{"compound": "SSeZn2", "space_group": "Pmn21, orthorhombic", "method": "DFT (PBEsol)", "conventional cell volume [Å³]": 332.8, "number of formula units Z": 4, "volume per atom [Å³]": 20.80}